{"formula": "Cu4Mg2Ca", "sg": "I4/mcm", "xc": "r2SCAN", "E above hull [meV atom⁻¹]": 51, "cohesive energy E_c [eV/atom]": 3.09, "DOS at E_F [per eV per atom]": 0.41, "band-structure Sommerfeld coefficient γ_band [mJ/(mol K²)]": 6.79, "crystal density [g/cm^3]": 4.72}
{"formula": "Ir2RuCa4", "sg": "C2/m", "xc": "r2SCAN", "E above hull [meV atom⁻¹]": 2, "cohesive energy E_c [eV/atom]": 4.44, "DOS at E_F [per eV per atom]": 0.26, "band-structure Sommerfeld coefficient γ_band [mJ/(mol K²)]": 4.27, "crystal density [g/cm^3]": 6.69, "ΔH_f (incl. SOC) [eV/atom]": -0.307}
{"formula": "Al4Pd2Y", "sg": "Pnma", "xc": "r2SCAN", "E above hull [meV atom⁻¹]": 45, "cohesive energy E_c [eV/atom]": 4.59, "DOS at E_F [per eV per atom]": 0.35, "band-structure Sommerfeld coefficient γ_band [mJ/(mol K²)]": 5.81, "crystal density [g/cm^3]": 5.62}
{"formula": "BiSn2SrBa", "sg": "Imm2", "xc": "r2SCAN+rVV10", "E above hull [meV atom⁻¹]": 95, "cohesive energy E_c [eV/atom]": 3.48, "DOS at E_F [per eV per atom]": 0.37, "band-structure Sommerfeld coefficient γ_band [mJ/(mol K²)]": 4.30, "crystal density [g/cm^3]": 6.10, "ΔH_f (incl. SOC) [eV/atom]": -0.756}
{"formula": "Pd6Cu2Au", "sg": "Fmmm", "xc": "r2SCAN", "E above hull [meV atom⁻¹]": 14, "cohesive energy E_c [eV/atom]": 4.04, "DOS at E_F [per eV per atom]": 0.92, "band-structure Sommerfeld coefficient γ_band [mJ/(mol K²)]": 19.53, "crystal density [g/cm^3]": 12.24, "ΔH_f (incl. SOC) [eV/atom]": -0.070}
{"formula": "La6Si7Br3", "sg": "Pmmn", "xc": "r2SCAN", "E above hull [meV atom⁻¹]": 0.0, "cohesive energy E_c [eV/atom]": 4.98, "DOS at E_F [per eV per atom]": 0.25, "band-structure Sommerfeld coefficient γ_band [mJ/(mol K²)]": 9.6, "crystal density [g/cm^3]": 5.02}
{"formula": "Pt6FeTa2", "sg": "C2/m", "xc": "r2SCAN", "E above hull [meV atom⁻¹]": 97, "cohesive energy E_c [eV/atom]": 6.67, "DOS at E_F [per eV per atom]": 0.42, "band-structure Sommerfeld coefficient γ_band [mJ/(mol K²)]": 9.00, "crystal density [g/cm^3]": 19.06, "ΔH_f (incl. SOC) [eV/atom]": -0.577}
{"formula": "AgRh2B", "sg": "P-3m1", "xc": "r2SCAN", "E above hull [meV atom⁻¹]": 63, "cohesive energy E_c [eV/atom]": 5.16, "DOS at E_F [per eV per atom]": 0.45, "band-structure Sommerfeld coefficient γ_band [mJ/(mol K²)]": 4.24, "crystal density [g/cm^3]": 10.19}